First-principles data

Compound, Symmetry, Theory, Result
Al2CaGa2Y, "P-3m1, no. 164", DFT-r2SCAN, "electrons per atom (filled shells, Y 4d) 2.0; band centre from the Fermi level (filled shells, Y 4d) -2.07 eV; electrons per atom (filled shells, Ga 4s) 1.0; band centre from the Fermi level (filled shells, Ga 4s) -6.97 eV; electrons per atom (filled shells, Ga 4p) 2.7; band centre from the Fermi level (filled shells, Ga 4p) -2.36 eV"
CrRh3Ir6, P21/m, DFT-r2SCAN, "electrons per atom (filled shells, Cr 3d) 5.0; band centre from the Fermi level (filled shells, Cr 3d) -2.44 eV; electrons per atom (filled shells, Rh 4d) 8.2; band centre from the Fermi level (filled shells, Rh 4d) -3.30 eV; electrons per atom (filled shells, Ir 5d) 7.8; band centre from the Fermi level (filled shells, Ir 5d) -3.74 eV"
AgSbOSe, P21, DFT-r2SCAN, "electrons per atom (filled shells, Ag 4d) 9.8; band centre from the valence band top (filled shells, Ag 4d) -3.70 eV; electrons per atom (filled shells, Sb 5s) 1.7; band centre from the valence band top (filled shells, Sb 5s) -7.80 eV; electrons per atom (filled shells, Sb 5p) 1.7; band centre from the valence band top (filled shells, Sb 5p) -4.16 eV"
O4PuRb2, "I4/mmm, no. 139", r2SCAN+U, "electrons per atom (filled shells, Rb 4p) 5.9; band centre from the valence band top (filled shells, Rb 4p) -10.06 eV; electrons per atom (filled shells, Pu 6d) 1.7; band centre from the valence band top (filled shells, Pu 6d) -3.56 eV; electrons per atom (filled shells, Pu 5f) 4.7; band centre from the valence band top (filled shells, Pu 5f) -2.17 eV"